Compound	Space group	System	Functional	Remark	Result
δ-AuSn	P63/mmc	Au migration by the vacancy mechanism, path: the easiest	r2SCAN on a learned potential's paths	-	E_mig 0.56 eV
hexagonal NbPtZn	No. 194	-	r2SCAN	-	rigidity modulus 79.4 GPa; Young's modulus 211 GPa; Poisson's ratio 0.33; crystal density 12.8 g/cm3; bulk modulus under hydrostatic loading 204 GPa; universal anisotropic index 0.63
orthorhombic lanthanum gallate	No. 62	gallium self-interstitial (Ga_{i}), at the defect's most favorable μ limit	r2SCAN with HSE06 band edges	further charges may be stable	E_f(q = +3, EF = E_VBM) -3.40 eV; E_f(q = +2, EF = E_VBM) 0.10 eV; E_f(q = +1, EF = E_VBM) 3.54 eV
tetragonal GaInLi2S4	No. 82	-	r2SCAN	-	effective mass of conduction electrons within the a–b plane 0.37 m₀; conduction-band effective mass along c 0.39 m₀
trigonal Li2N2Np	No. 164	-	r2SCAN	-	occupation n_6d per Np atom 1.8; Np 6d-band center vs. VBM (occupied states) -3.25 eV; occupation n_5f per Np atom 3.9; Np 5f-band center vs. VBM (occupied states) -0.73 eV; occupation n_2p per N atom 4.1; N 2p-band center vs. VBM (occupied states) -2.78 eV
orthorhombic nickel arsenate	-	-	r2SCAN+U and HSE06	-	ωLO,max 901 cm^-1
monoclinic BaBi2O4	No. 12	substitutional tin on the bismuth site (SnBi), 4i Wyckoff site with reduced coordinates (0.43, 0, 0.74)	r2SCAN+rVV10 with HSE06 band edges	-	(+/-) charge transition level above the VBM 2.19 eV; (+/-) charge transition level below the CBM 1.53 eV
orthorhombic C4NbRuW2	No. 35	-	PBEsol	-	cell volume per atom 10.3 Å³ per atom